Computed values

Crystal  Space group  Method  Magnetisation μ0M [T]  Lowest energy among non-FM spin configurations, referenced to FM [meV per magnetic atom]
orthorhombic lanthanum manganese nitride LaMnN2  Pmmn  r2SCAN  0.00  -192.1